compound; space group; theory; remark; result
cubic cesium tin bromide; -; r2SCAN+rVV10; -; enthalpy of formation -1.4 eV atom⁻¹
DyAlO3; P63/mmc; r2SCAN; 4f moments left out; magnetization M 0.0 μ_B/atom